1. Ba₂Cu₃Ag [Pmm2]: DFT-r2SCAN total magnetic moment 0.00 μB/formula unit
2. TcSi [P213]: DFT-r2SCAN total spin moment 0.00 μB per formula unit
3. BiMnO3 [R-3]: DFT-HSE06 total moment μ_tot 4.0 μB per formula unit
4. Gd₂Cu₄GeSi₃ [P4/mmm]: r²SCAN+rVV10 (remark: the magnetic order is undecided) net magnetic moment 14.1 μB per formula unit